Formula, Symmetry, Case, Theory, Adsorption energy of whole NH3 in r2SCAN [eV]
Fe3 Mo2 Si1, "P6₃/mmc, no. 194", (112̄0) surface, DFT (r2SCAN), -1.00
Ni6 Pr3 Si2, "Im3̄m, no. 229", (110) surface, DFT (r2SCAN), -0.84